DFT results

compound  space group  system  experiment  functional  remark  ΔE_f [eV atom⁻¹]
Ag₂UO₄  Cmmm, orthorhombic  -  -  r2SCAN+D4  doubtful: it includes the strain energy of another functional's geometry  -1.8
ZrMoN  P4/nmm, tetragonal  -  -  r2SCAN  -  -1.3
HfZrSb  P4/nmm, tetragonal  -  -  r2SCAN  -  -0.6
Hf₂FeIr  P4/mmm, tetragonal  -  -  LDA  doubtful: it includes the strain energy of another functional's geometry  -0.7
La₁₁Pt₄Ga₉  Cmmm, orthorhombic  -  -  r2SCAN  -  -0.9
Cu₂CrS₄  P4̄2m, tetragonal  -  -  r2SCAN+rVV10  -  -0.5
hexagonal GaS  -  -  formation enthalpy = -46.4 kcal/mol (298 K, combustion calorimetry)  r2SCAN  -  -0.8
La₂O₂Te  I4/mmm, tetragonal  -  -  r2SCANh  -  -3.4
GeTc₂O₆  P4₂/mnm, tetragonal  -  -  HSE06  -  -1.6
CaAl2Bi2  R-3m  -  -  PBEsol  -  -0.2
orthorhombic La₂CoO₄  Cmce, orthorhombic  -  -  r2SCAN+U  -  -3.0
SnMoN₂  Pbca, orthorhombic  -  -  r2SCAN+rVV10  -  -0.3
Au₂Am(SO₄)₄  C2/m, monoclinic  -  -  r2SCAN  -  -1.4
MnFeB  P4/nbm, tetragonal  2/2 superlattice  -  r2SCAN  doubtful: it includes the strain energy of another functional's geometry  -0.2
TiTa2Mo3  P4/mmm  -  -  optPBE-vdW  -  -0.1
BaAgPS₄  I4̄, tetragonal  -  -  PBEsol  doubtful: it relaxed to a cell whose proportions differ from the given one's by over 8%  -0.8
Zn₂V₂O₇  P1̄, triclinic  -  -  r2SCAN  -  -2.2
C15 ScAl2  Fd-3m  -  formation enthalpy = -141.6 kJ/mol (reaction calorimetry)  B3LYP  -  -0.5
V₂Rh₉Pd  P4/mmm, tetragonal  -  -  r2SCAN  -  -0.3
Tl₂NiAsF₆  P1̄, triclinic  -  -  r2SCAN+U  -  -1.9
ZrSi₅N₈  R3̄m, rhombohedral  -  -  PET-MAD-S 1.6+D3(BJ) (machine-learned potential)  -  -1.1
YCuMo₂O₈  P1̄, triclinic  -  -  r2SCAN  -  -2.3
InPaO₄  P4₁22, tetragonal  -  -  r2SCAN  -  -3.0
KNa₈V₃O₃S₉  Cc, monoclinic  -  -  PBEsol  -  -1.4
RbMgAlF₆  Imma, orthorhombic  -  -  r2SCAN  -  -3.7
MgZrN₂  I4₁/amd, tetragonal  -  -  r2SCAN  -  -1.6
LiSn₃I₈  R3̄m, rhombohedral  -  -  r2SCAN+rVV10  -  -0.6
C₄H₈ClN  P2₁/c, monoclinic  -  -  r2SCAN+rVV10  -  -0.1
C₁₈H₈BrClF₂O₃  P1̄, triclinic  -  -  r2SCAN+rVV10  -  -0.2
Li₂PHSe₄  Pmn2₁, orthorhombic  -  -  r2SCAN  -  -0.6
Na₄H₄TeS₃  P1, triclinic  -  -  vdW-DF3-opt2  doubtful: it includes the strain energy of another functional's geometry  -0.5
HfTaW₄C₄  P2/m, monoclinic  -  -  PBEsol  -  -0.4